First-principles data

r²SCAN+rVV10 predicts that AuO2 (gold dioxide) [Fmmm] has a volume of the unit cell (Z = 4) of 187.5 Å³.
PBEsol gives indium gallium aluminum nitride (In2Ga2Al3N7) [R3m] a volume of the unit cell (hexagonal axes, 42 atoms) of 508.6 Å³.
PET-OMAD-S (machine-learned potential) gives AlIn2NAs2 [P-3m1] a volume of the unit cell of 105.6 Å³ and a number of formula units Z of 1.
PBEsol predicts that W3Ta2CN4 [Amm2] has a volume of the unit cell (20 atoms) of 206.7 Å³.
PBE predicts that Ba2Pt2Cd [Immm] has a volume of the unit cell (10 atoms) of 279.4 Å³ and a volume per atom of 27.94 Å³.
PET-OMat-S (machine-learned potential) gives Cr4Ga intermetallic [I4/m] a volume of the unit cell (Z = 2) of 120.5 Å³ and a volume per atom of 12.05 Å³.
PET-OMat-S (machine-learned potential) predicts that AgInSe2 (AISe) [Pmn21] has a volume of the unit cell of 234.6 Å³ and a number of formula units Z of 2.
PBEsol predicts that HfIrCo4 intermetallic [F-43m] has a volume of the unit cell (24 atoms) of 296.9 Å³.
MACE-MPA-0 (machine-learned potential) gives CuHg2GaTe4 [Cm] a volume of the unit cell (Z = 2) of 523.3 Å³.
r2SCAN gives TiP4O12 [Pbcn] a volume of the unit cell (68 atoms) of 944.5 Å³.
PBEsol gives CdZn3S3Te [P3m1] a volume of the unit cell (8 atoms) of 181.3 Å³.
r2SCAN gives LaRhPb intermetallic [P-62m] a volume of the unit cell of 216.3 Å³ and a number of formula units Z of 3.
LDA predicts that hexagonal gallium monotelluride [P63/mmc] has a volume of the unit cell (8 atoms) of 234.7 Å³ and a volume per atom of 29.33 Å³.
PBEsol gives GeP2 (germanium diphosphide) [Pa-3] a volume of the unit cell of 208.7 Å³ and a number of formula units Z of 4.
r2SCAN predicts that Ba2Pd6SiB [R-3m] has a volume of the unit cell (hexagonal axes) of 572.7 Å³ and a number of atoms in the cell of 30.
SevenNet-0 (machine-learned potential) gives magnesium cadmium zinc telluride (Mg2CdZnTe4) [P-4m2] a volume of the unit cell of 268.9 Å³, a number of formula units Z of 1 and a volume per atom of 33.62 Å³.
LDA gives NiCuZnAl intermetallic [F-43m] a volume of the unit cell (16 atoms) of 187.3 Å³ and a volume per atom of 11.70 Å³.
PET-MAD-S 1.6 (machine-learned potential) gives yttrium indium nitride (YInN2) [P4/mmm] a volume of the unit cell of 54.97 Å³, a number of atoms in the cell of 4 and a volume per atom of 13.74 Å³.
PBE+D3(BJ) gives ReMoS2Se2 [P3m1] a volume of the unit cell (Z = 1) of 109.0 Å³ and a volume per atom of 18.16 Å³.
r2SCAN gives SnCdSCl2 [Cmcm] a volume of the unit cell (Z = 4) of 514.4 Å³.
GFN1-xTB (tight binding) predicts that 2H-tungsten(IV) selenide [P63/mmc] has a volume of the unit cell of 113.1 Å³ and a number of formula units Z of 2.
r2SCAN gives titanium aluminum carbide (Ti4AlC3) [P63/mmc] a volume of the unit cell of 192.8 Å³ and a number of formula units Z of 2.
r2SCAN gives Cs2LiIn3F12 [R-3m] a volume of the unit cell (hexagonal axes) of 956.3 Å³ and a number of atoms in the cell of 54.
r2SCAN gives TmIrSn intermetallic [P-62m] a volume of the unit cell (9 atoms) of 183.8 Å³.